When Cd2SnSiAs4 [Aem2, #39] is calculated with PET-OMAD-S (machine-learned potential), the cell volume is 828.8 Å³ and the number of atoms in the cell is 32.

When WAu [Pm-3m, #221] is calculated with AM05, the volume of the conventional unit cell (Z = 1) is 32.42 Å³.

We ran DFT-r2SCAN on Ca2Ru2Ge2C [C2/m, #12] and found that its unit cell volume (Z = 2) is 253.7 Å³.

When PbPtSe [P2_13, #198] is calculated with DFT-r2SCAN, the unit-cell volume (Z = 4) is 266.2 Å³ and the volume per atom is 22.18 Å³.

We ran r2SCAN+rVV10 on MgReCN [P6_3mc, #186] and found that its unit-cell volume is 78.56 Å³, its number of formula units Z is 2 and its volume per atom is 9.820 Å³.

We ran DFT-r2SCAN on LaPd2Zn9 [I4_1/amd, #141] and found that its cell volume is 769.0 Å³ and its number of formula units Z is 4.

When Ba2PdCu [R3m, #160] is calculated with r2SCAN+rVV10, the volume of the conventional unit cell (hexagonal axes, 12 atoms) is 433.8 Å³ and the volume per atom is 36.15 Å³.

We ran r2SCAN+rVV10 on SrCa2Te3 [P-3m1, #164] and found that its unit cell volume is 201.7 Å³, its number of formula units Z is 1 and its volume per atom is 33.61 Å³.